Computed values

C2HgN2S2 (P21/c) by PET-MAD-S 1.6+D3(BJ) (machine-learned potential) -> minimum optical phonon frequency ω_min at the Γ point (imaginary modes negative) 23.81 cm^-1
Sr2NiSbN (P4/mmm), Sb-121 Mossbauer data by r2SCAN meta-GGA -> δ(Sb) relative to InSb 0.34 mm/s, Sb quadrupole interaction eQV_zz -16.22 mm/s, main component V_zz of the EFG tensor at Sb 37.0 ×10²¹ V/m², EFG asymmetry (Sb) 0.00
Cd2GeSiBi4 (I-4), at 3 GPa by HSE06 hybrid DFT -> volume per atom 32.0 Å^3/atom
Hf2TiNi9 (P4/mmm) by r2SCAN meta-GGA -> main component V_zz of the EFG tensor at Ti -0.04 ×10²¹ V/m²
Cu2SnBr6 (R-3) by HSE06 hybrid DFT -> calculated smallest valence-to-conduction band separation at the same k-point 1.68 eV, density ρ 4.25 g/cm3, signed distance to the hull of all other phases (positive above) 42 meV per atom
BaSrAl2Ge2 (P-3m1) by r2SCAN meta-GGA -> SC gap 1.4 meV, relative spread of SC gap values 40 %, superconducting London penetration depth 85 nm, coherence length 34 nm, renormalized Sommerfeld coefficient γ_0(1 + λ_ep) 14 mJ/(K² mol of formula units), sum of the spin-up and spin-down DOS at the Fermi energy 0.42 per eV per atom
Al2Np2O5 (P4/mmm) by r2SCAN+U -> volume per atom 11.5 Å^3/atom
BaAgTeF (P4/nmm), electrons by r2SCAN + spin-orbit coupling -> Seebeck coefficient at 900 K and a carrier concentration of 1e+18 cm⁻³ -541 μV/K, Seebeck coefficient at 900 K and a carrier concentration of 1e+19 cm⁻³ -347 μV/K, Seebeck coefficient at 900 K and a carrier concentration of 1e+20 cm⁻³ -189 μV/K, Seebeck coefficient at 900 K and a carrier concentration of 1e+21 cm⁻³ -114 μV/K
LaIr3SiB (P-6m2) by r2SCAN, with independent particles -> thin-film extinction coefficient (k) at λ = 193 nm 1.84, n_film(193 nm) 2.45, film thickness required to reach an optical density of 3 at 193 nm 56 nm
BaSnF6 (R-3), antisite Sn on the Ba sublattice (Sn_Ba) by HSE06 hybrid DFT (remark: further charges may be stable) -> (+2/0) thermodynamic transition level above the valence band edge 2.89 eV, (+2/0) thermodynamic transition level below the conduction band edge 4.96 eV
NaGaHfBr6 (P-31c) by r2SCAN+rVV10 -> NN Hf–Br separation 2.62 angstrom, NN Na–Br separation 2.90 angstrom, NN Ga–Br separation 3.07 angstrom
ordered Sr0.5Ca0.5F2 (R-3m), interstitial F (F_i) by r2SCAN with HSE06 band edges -> (+1/0) thermodynamic transition level above the valence band edge 0.91 eV, (+1/0) thermodynamic transition level below the conduction band edge 8.13 eV, (0/−1) thermodynamic transition level above the valence band edge 1.97 eV, (0/−1) thermodynamic transition level below the conduction band edge 7.07 eV